DFT results

Ca2PdAu3In2 in P3m1
functional: SevenNet-l3i5 (machine-learned potential)
unit cell volume (Z = 1): 181.1 Å³
volume per atom: 22.64 Å³

Rb2TeO4 in I4/mmm
functional: PBEsol
unit cell volume (Z = 2): 226.0 Å³